With r2SCAN+SOC, we obtain for MnPSe4 (P-1) (remark: another spin order may be lower) a magnetic moment per formula unit of 2.39 μB.

With GGA-PBE, we obtain for ZrScGe2 (Amm2) a net magnetic moment per formula unit of 0.00 μB.

Calculations on In7Au8PbSe16 (P1) with HSEsol yield a total spin moment per formula unit of 0.00 μB.

With r²SCAN, we obtain for CoAu7Bi6Sb10 (R-3) a magnetic moment per formula unit of 0.00 μB.

With r²SCAN, we obtain for BiPd6Ca (P4/mmm) a total magnetic moment per formula unit of 0.00 μB.

Calculations on MgBa2F6 (I4/mmm) with r²SCAN yield a total spin moment per formula unit of 0.00 μB.

With r²SCAN, we obtain for Mo3Y2Si4 (P21/c) a total magnetic moment of 0.00 μB per formula unit.

Calculations on Cr5InTe8 (C2/m) with GGA-PBE yield a magnetic moment per formula unit of 3.05 μB.

Calculations on CuMn7P12O48 (P1) with r2SCAN+U yield a total magnetic moment of 3.99 μB per formula unit.

Calculations on Au5Pt10B2 (P31m) with r²SCAN yield a magnetic moment of 0.00 μB per formula unit.

Calculations on Cu3SbTe4 (P-43m) with r²SCAN yield a magnetic moment per formula unit of 0.00 μB.

With r²SCAN, we obtain for GaY4N5 (Pca21) a magnetic moment of 0.00 μB per formula unit.

Calculations on CrMnY2O7 (Imma) with r2SCAN+U yield a net magnetic moment of 5.00 μB per formula unit.

With r2SCAN+rVV10, we obtain for HgNdCsSe3 (Cmcm) (remark: 4f moments left out) a net magnetic moment per formula unit of 0.00 μB.

With r2SCAN+rVV10, we obtain for AuTeI (P21/c) a net moment of 0.00 μB/formula unit.

With r²SCAN, we obtain for Sr2Nb2O7 (Cmc21) a magnetic moment of 0.00 μB/formula unit.

With r²SCAN, we obtain for Ga4ZrTm (I-4m2) (remark: 4f moments left out) a magnetic moment of 0.00 μB per formula unit.

With r²SCAN, we obtain for HfSc2N (P63/mmc) (remark: the magnetic order is undecided) a total spin moment per formula unit of 0.82 μB.

With HSE, we obtain for BeP2N4 (I-42d) a magnetic moment of 0.00 μB/formula unit.

With r²SCAN, we obtain for TiLa2Te (R-3m) (remark: not the ground state) a net magnetic moment of 2.08 μB/formula unit.

Calculations on Al6Ni2Co3Rh (I4/mmm) with GGA-PBEsol (remark: another spin order may be lower) yield a magnetic moment of 0.79 μB per formula unit.

With r²SCAN, we obtain for LuSc2V3Ge3 (Immm) a magnetic moment of 0.00 μB/formula unit.

With r²SCAN, we obtain for MoNbTaSi6 (P2/m) a total magnetic moment of 0.00 μB/formula unit.

Calculations on NiCo5Al2 (I4/mmm) with BEEF-vdW (remark: another spin order may be lower) yield a magnetic moment per formula unit of 6.78 μB.

With r²SCAN, we obtain for PdSm2BaO5 (Pnma) (remark: 4f moments left out) a net magnetic moment of 0.00 μB per formula unit.

Calculations on Tc6Co5Ga (Pmma) with r²SCAN (remark: the magnetic order is undecided) yield a total spin moment of 0.00 μB per formula unit.

Calculations on Si2Se (Cmcm) with HSE06+D3 yield a magnetic moment of 0.00 μB per formula unit.

Calculations on AlB2-type Al2Th with GGA-PBEsol yield a total spin moment of 0.00 μB/formula unit.

With r2SCAN+U, we obtain for TiNi4GeO8 (R3m) a magnetic moment per formula unit of 0.00 μB.

With r2SCAN+rVV10, we obtain for NbTl3S4 (I-43m) a net magnetic moment per formula unit of 0.00 μB.

Calculations on VMgCsF6 (Imma) with r2SCAN+U yield a magnetic moment of 0.00 μB/formula unit.

With HSE, we obtain for Sr6N3Cl2F (P-3m1) a net magnetic moment of 0.00 μB/formula unit.